Simulation summary

CdSe<sub>3</sub>TeZn<sub>3</sub> (space group P3m1), uniaxially strained by -0.75% along [11-20] by r²SCAN+D4 → calculated VBM–CBM gap 0.2 eV
BiSe<sub>2</sub> (space group C2/m) by GW (G0W0 from r²SCAN) → calculated VBM–CBM gap 1.2 eV